DFT results

crystal; space group; functional; unit-cell volume [Å³]; number of atoms in the cell
LaZnGa; P6₃mc, no. 186; GGA-PBEsol; 133.5; 6